Computed values

Crystal & Symmetry & Functional & Conventional cell volume [Å³] & Number of atoms in the cell \\
\hline
Mg₂CdPCl₃ & P4/mmm, #123 & PET-OMAD-S (machine-learned potential) & 146.6 & 7 \\